Simulation summary

Mo3InO9 (P6mm)
functional: r2SCAN
volume of the unit cell (Z = 1): 186.0 Å³

BaZn2N2 (P-3m1)
functional: r2SCAN
cell volume V: 73.33 Å³
number of formula units Z: 1

LiInTe2 (P3m1)
functional: r2SCAN
volume of the conventional unit cell (Z = 1): 119.8 Å³
volume per atom: 29.96 Å³

Sc3ZrN4 (P2/c)
functional: r2SCAN
unit cell volume: 184.5 Å³
number of atoms in the cell: 16

half-Heusler TiPtSb
functional: r2SCAN
conventional cell volume (Z = 4): 242.5 Å³

RbBiH (P-1)
functional: MACE-MPA-0+D3(BJ) (machine-learned potential)
volume of the conventional unit cell (6 atoms): 183.2 Å³

In2ZrBr6 (P-3m1)
functional: rVV10
conventional cell volume (Z = 1): 289.6 Å³
volume per atom: 32.18 Å³

GdFe9Ge2 (I4_1/amd)
functional: PBE+U
unit cell volume: 648.5 Å³
number of formula units Z: 4